DFT results

bismuth sesquioxide (P-421c) by DFT-r2SCAN → theoretical density 8.91 g cm⁻³, energy relative to competing phases 8 meV/atom, cohesive energy (E_coh) 3.89 eV per atom; vs experiment: density = 9.14 g/cm³ (β, tetragonal); Bi2O3 (P21/c): cohesive energy = 1735.6 kJ/mol (298 K, standard enthalpy of atomisation)
Bi2As2O5S (P-1) by r2SCAN+D4 → theoretical density 6.64 g cm⁻³, energy relative to competing phases 47 meV/atom
a-Si0.56Al0.29Y0.15O1.339N0.294 by r2SCAN+rVV10 (remark: a learned potential made the glass) → density (d) 3.200 g cm⁻³, Young's modulus (Y) 116 GPa, average cation coordination number 4.48, mean nearest-neighbour bond distance 1.855 Å, formation energy relative to the pure elements -2.78 eV per atom
InGa3(BO3)4 (P21/c) by r2SCAN+rVV10 → theoretical density 5.17 g cm⁻³, energy relative to competing phases 15 meV/atom, cohesive energy (E_coh) 5.93 eV per atom
Y3GaTe2 (Immm) by DFT-r2SCAN → theoretical density 5.76 g cm⁻³, energy relative to competing phases 19 meV/atom, cohesive energy (E_coh) 4.61 eV per atom, DOS at EF 0.26 per eV per atom
ScAlGe (Cmcm) by DFT-r2SCAN → theoretical density 4.48 g cm⁻³, energy relative to competing phases -23 meV/atom, cohesive energy (E_coh) 4.47 eV per atom, DOS at EF 0.31 per eV per atom
Mn5Ru6Sb5 (I-4) by DFT-r2SCAN → theoretical density 8.72 g cm⁻³, energy relative to competing phases 30 meV/atom, cohesive energy (E_coh) 4.37 eV per atom, DOS at EF 0.44 per eV per atom
Cu3WTe4 (P-43m) by r2SCAN+rVV10 → theoretical density 7.43 g cm⁻³
Ca3TaSi2B3O14 (P321) by DFT-r2SCAN → theoretical density 4.26 g cm⁻³, energy relative to competing phases 70 meV/atom, cohesive energy (E_coh) 6.58 eV per atom
Pd8CuAu2 (C2/m) by DFT-r2SCAN → theoretical density 13.06 g cm⁻³, energy relative to competing phases 11 meV/atom, cohesive energy (E_coh) 4.01 eV per atom, DOS at EF 1.04 per eV per atom
a-Ga19Si11Te51Se19 by r2SCAN+rVV10 (remark: a learned potential made the glass) → mass per unit volume 4.80 g cm⁻³
CsPt3In4 (P4/mmm) by DFT-r2SCAN → theoretical density 9.23 g cm⁻³, energy relative to competing phases 120 meV/atom, cohesive energy (E_coh) 3.84 eV per atom, DOS at EF 0.44 per eV per atom
Sc3MgIn2 (C2/m) by DFT-r2SCAN → theoretical density 4.81 g cm⁻³, energy relative to competing phases 25 meV/atom, cohesive energy (E_coh) 3.52 eV per atom, DOS at EF 0.68 per eV per atom
MgMoO3 (Cc) by r2SCAN+U → theoretical density 5.12 g cm⁻³, energy relative to competing phases 59 meV/atom
KZrS2 (R-3m) by r2SCAN+rVV10 → theoretical density 3.64 g cm⁻³, energy relative to competing phases -1 meV/atom, cohesive energy (E_coh) 5.05 eV per atom, DOS at EF 0.40 per eV per atom
Al2VS4 (R-3m) by r2SCAN+rVV10 → theoretical density 2.78 g cm⁻³, energy relative to competing phases 19 meV/atom, cohesive energy (E_coh) 4.80 eV per atom
VO2(M1) (P21/c) by r2SCAN+U → theoretical density 4.64 g cm⁻³; vs experiment: density = 4.65 g/cm³ (specific gravity)
full-Heusler NbFe2Al, (110)-plane biaxial strain: -2% by DFT-HSE06 → theoretical density 7.933 g cm⁻³, mean NN distance 2.480 Å, shortest bond length from Nb to its first coordination sphere 2.482 Å, first-shell Nb bond distance (max.) 2.531 Å, strain perpendicular to the (110) plane 1.048 %
BiCoO3 (Pnma) by r2SCAN+U → theoretical density 8.90 g cm⁻³, energy relative to competing phases 102 meV/atom
SrZn2MoN4 (Pmn21) by DFT-r2SCAN → theoretical density 5.52 g cm⁻³, energy relative to competing phases 9 meV/atom, cohesive energy (E_coh) 4.30 eV per atom
VBSeS3 (C2/m) by r2SCAN+rVV10 → theoretical density 3.55 g cm⁻³, energy relative to competing phases 39 meV/atom, cohesive energy (E_coh) 4.55 eV per atom, DOS at EF 0.24 per eV per atom
In2SnTe (Pmma) by DFT-r2SCAN → theoretical density 5.35 g cm⁻³, energy relative to competing phases 39 meV/atom, cohesive energy (E_coh) 2.78 eV per atom, DOS at EF 0.10 per eV per atom
Sr2ZrSe4 (Pbam) by r2SCAN+rVV10 → theoretical density 4.91 g cm⁻³, energy relative to competing phases 34 meV/atom, cohesive energy (E_coh) 4.96 eV per atom
LaFeAl2O6 (P4/mmm) by DFT-r2SCAN (remark: not the ground state) → theoretical density 5.663 g cm⁻³, mean NN distance 1.981 Å, length of lattice vector a 3.706 Å, lattice constant c 7.360 Å, mean Fe-site bond distance (CN = 12) 2.578 Å